[AM05+U] Sr2ZrTiO6 [P4mm]: volume of the unit cell (10 atoms) = 132.6 Å³